Computed values

PBEsol gives La2W2C3 (lanthanum tungsten carbide) [C2/m, No. 12] a cell volume of 237.0 Å³ and a number of formula units Z of 2.
SCAN+rVV10 predicts that La4SSe5 [P-1, No. 2] has a unit cell volume of 334.8 Å³ and a number of formula units Z of 1.
r²SCAN predicts that LuY2Ge2 (lutetium yttrium germanide) [P4/mbm, No. 127] has a volume of the conventional unit cell of 237.7 Å³ and a number of formula units Z of 2.
r²SCAN gives Hf2V3P2 (hafnium vanadium phosphide) [C2/m, No. 12] a cell volume (Z = 2) of 210.4 Å³.
HSE06 predicts that Au2Te2Se [C2/m] has a unit cell volume (10 atoms) of 234.7 Å³ and a volume per atom of 23.47 Å³.
r²SCAN predicts that C4CuGaN4 [P-43m, No. 215] has a cell volume of 196.5 Å³ and a number of formula units Z of 1.
r2SCAN+rVV10 predicts that Rb2PmUTe4 [P2/m] has a unit cell volume (8 atoms) of 309.8 Å³.
PBE gives KB6 (potassium boride) [Pm-3m, No. 221] a conventional cell volume of 75.32 Å³ and a number of formula units Z of 1.